Computed values

| formula | space group | system | theory | surface energy [J/m2] | experimental value |
|---|---|---|---|---|---|
| MgCuAl2 | Cmcm | (010) surface, ending in Mg over 2 Al | DFT-r2SCAN | 1.15 | - |
| cadmium oxide(1 1 1) surface | No. 223 | 3.6 Å thick film | N12 | 0.49 | CdO (Fm-3m): mean surface energy = 0.5 J/m² (rough surface enthalpy from heat of dissolution of powder, heat of solution calorimetry) |
| realgar (tetraarsenic tetrasulfide) | No. 14 | (2 0 -1) surface | r2SCAN+rVV10 | 0.20 | - |
| CNb₂P MAX phase(0001) surface | - | a half layer of P termination above Nb | DFT-r2SCAN | 2.18 | - |